Computed values

According to r²SCAN, TcRu3 in P63/mmc has a relative width of the superconducting gap distribution on the Fermi surface in r2SCAN, with any spin-orbit coupling correction of 49 %, a London magnetic penetration depth of the defect-free crystal (r2SCAN plus any SOC correction) of 38 nm, a r2SCAN superconducting coherence length in the clean limit, including any spin-orbit correction of 219 nm, a λep⟨(ħω)²⟩ in r²SCAN, including any correction for spin–orbit coupling of 308 meV², a logarithmic average phonon frequency ω_log in r2SCAN, including any spin-orbit correction of 23.5 meV and a Jd (clean limit) of 32 MA/cm².